Simulation summary

| Crystal | Space group | Case | Functional | Calculated smallest direct gap [eV] |
|---|---|---|---|---|
| α-magnesium dihydride | P4_2/mnm, #136 | [001]–[100] shear strain: +4.5% | r2SCAN | 5.150 |
| Ba2AlTaO6 | Fm-3m | - | PBE | 3.713 |